KLaF4 [P21/m] by r2SCANh → unit cell volume (12 atoms) 190.8 Å³, volume per atom 15.90 Å³
Se3Sr2 [#15] by r2SCAN+rVV10 → unit cell volume (Z = 4) 563.4 Å³
SiO2 (silicon dioxide) [#141] by BKS (force field) → unit cell volume 98.37 Å³, number of atoms in the cell 12, volume per atom 8.197 Å³
BiIn3Li3LuNi4Zr3 [#8] by HSE06 → unit cell volume (Z = 2) 505.5 Å³, volume per atom 16.85 Å³
Bi4ClI3S4 [#8] by r2SCAN+D3(BJ) → unit cell volume 769.5 Å³, number of atoms in the cell 24
SeTe4Zn5 [#160] by SevenNet-0 (machine-learned potential) → unit cell volume (hexagonal axes) 850.6 Å³, number of atoms in the cell 30
BSc9 [#166] by r²SCAN → unit cell volume (hexagonal axes) 696.0 Å³, number of formula units Z 3, volume per atom 23.20 Å³
Nb6PdRu [#200] by PBEsol → unit cell volume (8 atoms) 133.6 Å³